First-principles data

CHGNet 0.3.0+D3(BJ) (machine-learned potential) gives gamma-indium monoselenide a unit cell volume (hexagonal axes, Z = 6) of 349.3 Å³ and a volume per atom of 29.11 Å³.